Calculated properties

Compound	Space group	System	Theory	Remark	Result
SiS2	P21/c	-	DD-r2SCANH	-	theoretical band gap 4.88 eV
hexagonal Ba-Ni compound BaNi	#194	-	DFT-r2SCAN	the magnetic order is undecided	largest atomic moment 0.34 μB; magnetisation 0.00 T; size of the spin polarisation at Fermi level 0.00 %; lead of parallel spins over the best other order -0.8 meV per magnetic atom
Sb2OSSe	C2/m	sheet, 1 layer	r2SCAN+D3(BJ)-ATM	-	surface electron affinity 3.31 eV
La3YS6	R-3	at 600 K	r2SCAN+rVV10	-	cubic forces at classical thermal displacements percent of harmonic 26; four phonon percent of heat carrying phonons scattering 9; tunnelling percent of conductivity 15
monoclinic Pd-Pt-In compound PdPt2In2	#15	-	DFT-r2SCAN	-	colour CIELAB (L*) 79; colour CIELAB (a*) 2; colour CIELAB (b*) 11; colour CIELAB (C*) 11
rhombohedral TlAg2SbCl6	#148	-	r2SCAN shifted to the HSE06 gap with spin–orbit coupling	-	onset of direct absorption at 1 per μm 3.24 eV; theoretical onset above band gap 0.17 eV; onset of direct absorption at 10 per μm 3.34 eV; direct absorption at 589 nm 0.00 per μm; efficiency of an ideal solar cell 0.5 μm thick by direct absorption 2.4 %
a-ZrO2/Hf3Os interface	-	-	r2SCAN with HSE06 band edges	a learned potential made the glass; doubtful	hole barrier 4.199 eV
monoclinic SrAg(SeO3)2	#15	-	DFT-r2SCAN	without LO-TO splitting	highest zone-center phonon 857 cm-1
orthorhombic Ba3AlHO4	#62	-	DFT-r2SCAN	-	electrons per atom (filled shells, H 1s) 1.6; band centre from the valence band top (filled shells, H 1s) -0.63 eV
rhombohedral Ti-Fe-Sn compound Ti2Fe3Sn2	#160	-	DFT-r2SCAN	-	states at the Fermi level 0.70 per eV per atom
trigonal Ba2Sr3CaMg2Si4O16	#156	-	DFT-r2SCAN	-	largest electrons' part of the Pockels coefficient 0.04 pm/V
monoclinic wolframite-type copper tungstate	-	(100) facet, terminated by half a layer of Cu over O, from the bulk band edges	DFT-HSE06	-	surface ionization energy 7.82 eV